Calculated properties

FeLaO$_6$Po (P$\bar{3}$1c); HSE06; calculated least direct gap 2.86 eV; calculated band gap with spin-orbit coupling 2.76 eV